Computed values

formula & symmetry & method & result \\
\hline
YPt$_8$ & I4/mmm & DFT-r2SCAN & energy above the convex hull 50 meV atom⁻¹; cohesive energy per atom 5.95 eV/atom; density of states at the Fermi level 1.07 per eV per atom; unrenormalised electronic heat capacity coefficient 22.68 mJ/(mol K²); mass per unit volume 18.86 g/cm^3; formation energy per atom including spin-orbit coupling -0.419 eV/atom \\
Mn$_2$FePd$_5$ & I4/mmm & DFT-r2SCAN & energy above the convex hull 61 meV atom⁻¹; cohesive energy per atom 4.26 eV/atom; density of states at the Fermi level 0.56 per eV per atom; unrenormalised electronic heat capacity coefficient 10.56 mJ/(mol K²); mass per unit volume 9.92 g/cm^3 \\
YNi & Cmcm & DFT-r2SCAN & energy above the convex hull 0.0 meV atom⁻¹; cohesive energy per atom 4.76 eV/atom; density of states at the Fermi level 0.74 per eV per atom; unrenormalised electronic heat capacity coefficient 3.50 mJ/(mol K²); mass per unit volume 6.10 g/cm^3 \\
Ta$_4$ZnGeC$_2$ & P$\bar{6}$m2 & DFT-r2SCAN & energy above the convex hull 69 meV atom⁻¹; cohesive energy per atom 7.02 eV/atom; density of states at the Fermi level 0.40 per eV per atom; unrenormalised electronic heat capacity coefficient 7.52 mJ/(mol K²); mass per unit volume 12.95 g/cm^3; formation energy per atom including spin-orbit coupling -0.470 eV/atom \\
Ti$_2$MnCo & P4/mmm & DFT-r2SCAN & energy above the convex hull 0.0 meV atom⁻¹; cohesive energy per atom 4.62 eV/atom; density of states at the Fermi level 0.29 per eV per atom; unrenormalised electronic heat capacity coefficient 2.72 mJ/(mol K²); mass per unit volume 6.69 g/cm^3 \\
CuRu$_2$O$_6$ & P321 & DFT-r2SCAN & energy above the convex hull 23 meV atom⁻¹; cohesive energy per atom 4.70 eV/atom; density of states at the Fermi level 0.22 per eV per atom; unrenormalised electronic heat capacity coefficient 4.77 mJ/(mol K²); mass per unit volume 6.68 g/cm^3 \\
Ta$_5$Mo$_4$ & P$\bar{3}$m1 & DFT-r2SCAN & energy above the convex hull 1 meV atom⁻¹; cohesive energy per atom 7.11 eV/atom; density of states at the Fermi level 0.78 per eV per atom; unrenormalised electronic heat capacity coefficient 16.65 mJ/(mol K²); mass per unit volume 14.16 g/cm^3; formation energy per atom including spin-orbit coupling -0.191 eV/atom \\
Fe$_3$Al$_4$ & I4/mmm & DFT-r2SCAN & energy above the convex hull 55 meV atom⁻¹; cohesive energy per atom 4.25 eV/atom; density of states at the Fermi level 0.38 per eV per atom; unrenormalised electronic heat capacity coefficient 6.23 mJ/(mol K²); mass per unit volume 5.14 g/cm^3 \\